Crystal & Space group & Functional & Result \\
\hline
orthorhombic tantalum ruthenium germanide (Ta2Ru5Ge) & Pbam & r2SCAN & electrons per atom (filled shells, Ge 4p) 2.8; band centre from the Fermi level (filled shells, Ge 4p) -4.22 eV \\
hexagonal C9H21O4P & P63 & r2SCAN+rVV10 & electrons per atom (filled shells, O 2p) 4.9; band centre from the valence band top (filled shells, O 2p) -2.91 eV \\
Y2Si & P-62m & r2SCAN & electrons per atom (filled shells, Y 4d) 2.1; band centre from the Fermi level (filled shells, Y 4d) -1.75 eV; electrons per atom (filled shells, Si 3p) 3.2; band centre from the Fermi level (filled shells, Si 3p) -2.16 eV \\
monoclinic intermetallic ScHf3Ni4 & Pm & r2SCAN & electrons per atom (filled shells, Sc 3d) 1.9; band centre from the Fermi level (filled shells, Sc 3d) -2.12 eV; electrons per atom (filled shells, Hf 5d) 3.1; band centre from the Fermi level (filled shells, Hf 5d) -2.46 eV; electrons per atom (filled shells, Ni 3d) 8.8; band centre from the Fermi level (filled shells, Ni 3d) -2.37 eV \\
monoclinic thallium tin bromide (TlSnBr5) & C2/c & r2SCAN+rVV10 & electrons per atom (filled shells, Br 4p) 5.3; band centre from the valence band top (filled shells, Br 4p) -1.66 eV \\
monoclinic H2BOF3·H2O & P21/c & r2SCAN+rVV10 & electrons per atom (filled shells, F 2p) 5.5; band centre from the valence band top (filled shells, F 2p) -2.24 eV \\
hexagonal intermetallic Hf6CrBi2 & P-62m & r2SCAN & electrons per atom (filled shells, Bi 6p) 3.6; band centre from the Fermi level (filled shells, Bi 6p) -3.84 eV \\
trigonal lanthanum rhodium telluride (LaRhTe) & P3m1 & r2SCAN & electrons per atom (filled shells, Te 5s) 1.6; band centre from the Fermi level (filled shells, Te 5s) -12.42 eV; electrons per atom (filled shells, Te 5p) 4.2; band centre from the Fermi level (filled shells, Te 5p) -4.34 eV \\
orthorhombic strontium copper vanadium oxide (SrCuV2O7) & Pnma & r2SCAN+U & electrons per atom (filled shells, Cu 3d) 9.1; band centre from the valence band top (filled shells, Cu 3d) -3.18 eV; electrons per atom (filled shells, V 3d) 2.9; band centre from the valence band top (filled shells, V 3d) -3.45 eV; electrons per atom (filled shells, O 2p) 4.9; band centre from the valence band top (filled shells, O 2p) -2.59 eV \\
hexagonal intermetallic CaAu6Zn4 & P-6m2 & r2SCAN & electrons per atom (filled shells, Au 5d) 9.8; band centre from the Fermi level (filled shells, Au 5d) -4.82 eV; electrons per atom (filled shells, Zn 3d) 10; band centre from the Fermi level (filled shells, Zn 3d) -7.73 eV \\
K4Tl3AuO8 & C2/m & r2SCAN & electrons per atom (filled shells, Au 5d) 8.8; band centre from the valence band top (filled shells, Au 5d) -3.66 eV; electrons per atom (filled shells, O 2p) 5.0; band centre from the valence band top (filled shells, O 2p) -2.00 eV \\
trigonal intermetallic Mg7Ag2Ga & P3m1 & r2SCAN & electrons per atom (filled shells, Ag 4d) 9.9; band centre from the Fermi level (filled shells, Ag 4d) -5.44 eV; electrons per atom (filled shells, Ga 4s) 1.7; band centre from the Fermi level (filled shells, Ga 4s) -6.44 eV; electrons per atom (filled shells, Ga 4p) 3.9; band centre from the Fermi level (filled shells, Ga 4p) -2.35 eV \\